First-principles data

C$_3$Si [P$\bar{4}$m2] by PBEsol => unit cell volume (4 atoms) 31.79 Å³
Cr$_4$SiN$_3$ [P6$_3$/mmc] by r2SCAN (remark: not the ground state) => unit cell volume 160.2 Å³, number of atoms in the cell 16
Mg$_5$STe$_3$Se [Cm] by PBEsol => unit cell volume 587.7 Å³, number of atoms in the cell 20, volume per atom 29.38 Å³
Sc$_2$Ru$_2$Al [Immm] by HSE06 => unit cell volume (Z = 2) 174.9 Å³, volume per atom 17.49 Å³
MoZn$_2$ [Cmcm] by r2SCAN => unit cell volume 174.6 Å³, number of atoms in the cell 12
ScWO$_4$ [Cmmm] by PBEsol => unit cell volume 137.9 Å³, number of atoms in the cell 12
Sc$_3$Hf$_2$TaIr$_6$ [Cmmm] by LDA+SOC => unit cell volume 385.8 Å³, number of formula units Z 2, volume per atom 16.07 Å³
Mo$_4$AlGeC$_2$ [P$\bar{6}$m2] by HSE06 => unit cell volume (Z = 1) 104.6 Å³
LiCa$_7$Fe$_8$Te$_8$O$_{48}$ [P1] by r2SCAN+U => unit cell volume (72 atoms) 905.8 Å³
HfSiC$_2$ [P3m1] by MACE-MPA-0 (machine-learned potential) (remark: doubtful: it relaxed to a cell whose proportions differ from the given one's by over 8%) => unit cell volume (4 atoms) 52.10 Å³
CsAlSeI$_2$ [Immm] by PBE => unit cell volume (20 atoms) 933.2 Å³
RbGeCl3 [P21/m] by r2SCAN+rVV10 => unit cell volume 295.7 Å³, number of atoms in the cell 10